Calculated properties

| compound | symmetry | system | functional | remark | result |
|---|---|---|---|---|---|
| WRu₃(101̄3) surface | P6₃/mmc | - | r2SCAN | - | surface energy 2.94 J m-2 |
| BaEuI₂Br₂ | P2/c | - | r2SCAN+rVV10 | - | site-resolved magnetic moment (Eu) 6.91 μB |
| La₆WO₁₂ | R3̄ | lanthanum monovacancy (VLa) | r2SCAN with HSE06 band edges | - | emission FWHM at 300 K for electron capture in charge state -2 0.57 eV |
| YPt₂NiGa₄ | R3̄m | - | r2SCAN | - | crystal density 10.34 g/cm3; mean nearest-neighbor separation 2.588 Å; lattice parameter a 4.201 Å; unit-cell parameter c 25.73 Å; mean distance d_avg of the 10 nearest atoms from the Pt site 2.736 Å |
| Cu₂HgSnSSe₃ | Cm | - | PET-OMat-S (machine-learned potential) | - | cell volume per atom 24.5 Å³ per atom |
| MgAgAs-type ErPtSb | - | - | TM | - | electronic density of states near the Fermi level (within about 0.4 eV) 1.521 states/eV per atom; near-E_F spin polarization -89.22 %; highest spin magnetic moment among all atomic sites 2.801 μB |
| CaPbCu₄O₆ | Pmm2 | 1 + 1 superlattice | LDA+U | - | computed band-gap energy 0.00 eV |
| orthorhombic YF3 | Pnma | Hf on Y's site | HSE06 | - | PL FWHM (300 K, hole capture, initial charge 0) 0.80 eV |
| bixbyite In₂O₃ | - | oxygen self-interstitial neighboring an oxygen self-interstitial (Oᵢ–Oᵢ) | HSE06 | - | E_b (positive if bound) for (Oᵢ–Oᵢ) (q = +2) formed from Oᵢ (q = +1) + Oᵢ (q = +1) -0.06 eV; E_b (positive if bound) for (Oᵢ–Oᵢ) (q = +1) formed from Oᵢ (q = 0) + Oᵢ (q = +1) 0.27 eV; E_b (positive if bound) for (Oᵢ–Oᵢ) (q = 0) formed from Oᵢ (q = 0) + Oᵢ (q = 0) 0.20 eV; E_b (positive if bound) for (Oᵢ–Oᵢ) (q = -2) formed from Oᵢ (q = -2) + Oᵢ (q = 0) 0.33 eV |
| half-Heusler TiCoSb | F-43m | (111) surface, ending in Sb over Co, from the bulk band edges | HSE06 | - | surface ionization potential (IP) 5.12 eV |
| amorphous Hf2Si2O5N2 | - | Zn on Si's site | HSE06 | this method missed its lab check in oxides; a learned potential made the glass | standard deviation of the vertical -1 → -2 trap level above the valence band edge, taken over sites 0.50 eV |
| A-site-ordered BaLaMn₂O₆ | - | - | r2SCAN+U | - | plasma frequency 3.51 eV; RMS Fermi velocity 7.75 ×10⁵ m/s; ρ_0 × λ 31.0 ×10⁻¹⁶ Ω m²; min. plasma freq. 3.49 eV; maximum plasma frequency 3.54 eV; resistivity × MFP along the best axis 30.7 ×10⁻¹⁶ Ω m² |
| Ni (111)/CaZrO₃ (001) (orthorhombic perovskite type) | - | - | r2SCAN+rVV10 | - | interfacial spacing d 1.72 Å |
| GdInO₃ | R3̄c | - | r2SCANh | - | computed band-gap energy 4.11 eV |
| BaPtRhO₆ | P312 | - | r2SCAN | - | bulk modulus B 98 GPa |
| Ni2PdSi4 | R-3m | (10-11) surface | BEEF-vdW, on RPBE's structures | - | H adsorption energy (BEEF-vdW) -0.33 eV; adsorption energy ΔE_ads of CO calculated with the BEEF-vdW functional -0.82 eV; BEEF-vdW adsorption energy difference E_ads(H) − E_ads(CO) 0.49 eV |